DFT results

- NbMoPd4 in Pmmm: r²SCAN ΔE_hull 68 meV atom⁻¹, cohesive energy 5.00 eV per atom, DOS(E_F) 0.63 per eV per atom, bare Sommerfeld coefficient 8.88 mJ/(mol K²), crystal density 11.21 g/cm3